Simulation summary

## Y2Au2Bi (100) surface [P4/mbm, No. 127], t_film = 7.9 Å
r2SCAN results
mean nearest-neighbour (NN) spacing: 2.960 Å
geometric slab thickness excluding atomic radii: 6.261 Å
smallest interatomic separation: 2.869 Å

## RuAl [P213]
rev-vdW-DF2 results
density of electronic states g(E) within roughly 0.2 eV on either side of the Fermi level: 0.780 states/eV per atom

## Yb4Cu2Sn5 [Pmmn, No. 59]
r2SCAN results
Bader partial charge averaged over Yb sites: 1.36 e
Bader partial charge averaged over Cu sites: -0.54 e
Bader partial charge averaged over Sn sites: -0.87 e

## Ag3Ga(PO4)2 [C2/m, No. 12]
r2SCAN with spin–orbit coupling results
spin splitting of the valence band: 0.00 meV
VB spin-splitting coefficient α: 0.00 eV Å
spin-splitting energy ΔE (CB): 0.00 meV
CB spin-splitting coefficient α: 0.00 eV Å

## TaNi14Ga [P4/mmm, No. 123]
r2SCAN with spin–orbit coupling results
magnetocrystalline energy: 0.058 meV per magnetic atom
spin-only saturation magnetization μ₀M_s: 0.43 T

## VMoSe2S2 [P-6m2]
r2SCAN+rVV10 results
on-site magnetic moment m_V: 0.97 μ_B
on-site magnetic moment m_S: -0.08 μ_B

## NaK3TiS4 [P-43m], on the lattice of NaAg3TiS4
PBEsol results
wavenumber of the lowest-lying optical phonon at the Brillouin zone centre (negative if imaginary): -165.0 1/cm
optical anisotropy Δn (ne − no): 0.000

## Ti2Cu2Si2AsP [P4mm, No. 99]
r2SCAN results
phonon-limited in-plane resistivity ρab at 300 K: 19.23 micro-ohm cm
phonon-limited resistivity along the c axis at 300 K: 50.57 micro-ohm cm
electron-phonon coupling parameter: 0.224
electron mean free path at 300 K: 11.10 nm

## TlNiF3 [Pm-3m, No. 221], with the lattice vectors of TlPdF3
HSE06 results
theoretical band gap: 4.3 eV

## Ti6SiSn2 [P-62m, No. 189]
HSE06 results
theoretical band gap: 0.0 eV

## Sr2ZnSnO5 [Cmc21]
r2SCAN results
elastic stiffness C11: 215 GPa
elastic stiffness C12: 25.6 GPa
elastic stiffness C13: 16.2 GPa
elastic stiffness C22: 102 GPa
elastic stiffness C23: 52.4 GPa
elastic stiffness C33: 67.0 GPa

## Zr2Ti3Ge4 [P2_1/c, No. 14]
r2SCAN results
modulus of rigidity (G): 93.2 GPa
Young's modulus: 229 GPa
Poisson's ratio ν: 0.23
mass density: 6.67 g/cc
hydrostatic bulk modulus: 141 GPa
universal anisotropy index A^U: 0.06

## ThMgHg [P-62m]
r2SCAN results
Bader partial charge averaged over Th sites: 1.39 e
Bader partial charge averaged over Mg sites: 1.37 e
Bader partial charge averaged over Hg sites: -2.76 e

## Na4AcO4 [C2/m, No. 12]
r2SCAN results
dNN(Na–O): 2.27 Å
dNN(Ac–O): 2.38 Å

## amorphous Hf77Nb23 oxide
r2SCAN+rVV10 results
remark: a learned potential made the glass; this method failed its lab check; its conductivities tend to be low
kAF (T = 300 K): 0.816 W/(m K)
Dth at 300 K: 0.328 mm²/s

## Rb2S2 [P-62m, No. 189], P replacing S (P_S), 4h position, fractional coordinates 1/3, 2/3, 0.18, in the growth environment where the defect forms most easily
r2SCAN+rVV10 with HSE06 band edges results
midgap formation energy: 2.80 eV